Calculated properties

crystal & space group & theory & quadrupole coupling size (Co) [MHz] & highest NQR line (Co) [MHz] & field gradient Vzz (Al) [×10²¹ V/m²] & field gradient's asymmetry (Al) & quadrupole coupling size (Al) [MHz] & highest NQR line (Al) [MHz] \\
\hline
AlCo$_{2}$ScC & Cmcm & r²SCAN & 50.8 & 10.1 & 2.13 & 0.32 & 7.53 & 2.22 \\